DFT results

Within r²SCAN, MnVO3 (Cc) is found to have a computed E_g^dir of 0.30 eV. ordered Ba0.5Sr0.5As (P-62m) was studied in r2SCAN+rVV10, where its magnetic moment per atom equals 0.00 Bohr magnetons per atom.